Computed values

Crystal, Space group, System, Method, Remark, Result
LaInS3, Pnma, "interstitial In, in the growth that favours it most", r2SCAN with HSE06 band edges, further charges may be stable, defect formation enthalpy with the Fermi energy at midgap 2.45 eV
AuSbP2F12, P21/c, -, r2SCAN+rVV10, -, ΔE_hull 111 meV/atom; cohesive energy 3.95 eV/atom; ρ_calc 4.16 g/cm^3; ΔEf with SOC -2.423 eV/atom
Hf2ZrSnSe8, P2/m, "S substituting for Se (site 2 of 4), 1 in 16", rVV10, -, substitution energy E_sub -0.5 eV
NdZnPO, R-3m, -, r2SCAN meta-GGA, -, average Bader volume of Nd 17.7 Å3; average Bader volume of Zn 13.5 Å3; average Bader volume of P 25.1 Å3; average Bader volume of O 14.9 Å3